Calculated properties

r2SCAN+rVV10 predicts that Ca6MnBi3N2 (I4/mmm) has a formation enthalpy of -1.07 eV per atom.